First-principles data

Na2DyCl5 (P21/c)
functional: r2SCAN+rVV10
conventional cell volume (32 atoms): 855.4 Å³

trigonal Hg3Se2Te (No. 156)
functional: PET-OMAD-S (machine-learned potential)
conventional cell volume (Z = 2): 368.9 Å³

ceria (CeO2)
functional: r2SCAN+U
conventional cell volume (12 atoms): 160.8 Å³

LiScRhP (F-43m)
functional: r2SCAN50
conventional cell volume: 214.2 Å³
number of formula units Z: 4

tetragonal V6TaMo (No. 123)
functional: r2SCAN meta-GGA
conventional cell volume: 113.3 Å³
number of formula units Z: 1
volume per atom: 14.16 Å³

tetragonal Y2Rh5Zn2Sn (No. 127)
functional: r2SCAN meta-GGA
conventional cell volume (Z = 2): 336.2 Å³
volume per atom: 16.81 Å³

monoclinic Bi2(SeO4)(TeO3)2 (No. 15)
functional: r2SCAN meta-GGA
conventional cell volume (Z = 4): 933.6 Å³

tetragonal Cs2BaBr4 (No. 122)
functional: r2SCAN+rVV10
conventional cell volume: 1074 Å³
number of formula units Z: 4

copper
functional: r2SCAN meta-GGA
conventional cell volume (4 atoms): 45.91 Å³
volume per atom: 11.48 Å³

Ca3B2O4F4 (C2)
functional: r2SCAN+rVV10
conventional cell volume (26 atoms): 315.1 Å³

tetragonal Li4Ti2SnSiO10 (No. 115)
functional: DFT (PBEsol)
conventional cell volume: 197.2 Å³
number of atoms in the cell: 18
volume per atom: 10.96 Å³

orthorhombic antimony trioxide (No. 63)
functional: optB88-vdW
remark: doubtful: it relaxed to a cell whose proportions differ from the given one's by over 8%
conventional cell volume (40 atoms): 707.0 Å³

cubic TiPdAuIn (No. 216)
functional: r2SCAN meta-GGA
conventional cell volume (Z = 4): 274.9 Å³

LaAu2BiS4 (P2/m)
functional: r2SCAN meta-GGA
conventional cell volume (Z = 1): 186.4 Å³

cubic Cr4N (No. 221)
functional: r2SCAN meta-GGA
conventional cell volume (Z = 1): 52.96 Å³

Hf3N4 (Fd-3m)
functional: SCAN
conventional cell volume (56 atoms): 724.1 Å³